1. Cu2BS3 (Cmc21), (010) surface: r2SCAN meta-GGA electron work function 5.72 eV
2. ThNi2Si2 (P4/nmm), (112) surface, no spin: r2SCAN meta-GGA electron work function 3.78 eV
3. CaCu3S3 (#148), (0001) slab: r2SCAN meta-GGA electron work function 5.17 eV
4. Sc4Zr5 (#166), (10-11) slab: r2SCAN meta-GGA electron work function 3.58 eV
5. Ta6W (#148), (11-20) slab: DFT (PBEsol) electron work function 4.25 eV
6. In3NSb2 (#119), (100) slab, thickness t = 8.4 Å: r2SCAN+D3(BJ)-ATM electron work function 4.38 eV
7. Y6Al2N (#225), (111) slab, thickness t = 5.5 Å: r2SCAN meta-GGA electron work function 3.71 eV
8. L12 LuPt3 (Pm-3m), (221) surface: r2SCAN meta-GGA electron work function 4.37 eV
9. Fe5Ga2Si (#12), (010) slab: r2SCAN meta-GGA electron work function 4.43 eV
10. TaNb3As2P2 (Cm), (010) surface, 8.4 Å film: HSE06 hybrid DFT electron work function 4.64 eV
11. ZrRhSn (#190), (0001) slab, outermost layer a half-occupied layer of Rh, subsurface 3 Sn: r2SCAN meta-GGA electron work function 4.65 eV
12. Hf2TiMo3C6 (P63/mcm), (11-20) surface: r2SCAN meta-GGA electron work function 3.73 eV
13. CaAuCuGe2 (#119), (100) slab, thickness t = 4.2 Å: DFT (PBEsol) electron work function 3.71 eV
14. YPdIn (#189), (30-32) slab: r2SCAN meta-GGA electron work function 3.67 eV
15. W3Al8 (#12), (113) slab, outermost layer W, subsurface WAl8: r2SCAN meta-GGA electron work function 4.47 eV
16. ScAl3 (R-3m), (10-11) surface, ending in half a plane of ScAl over Sc: r2SCAN meta-GGA electron work function 3.79 eV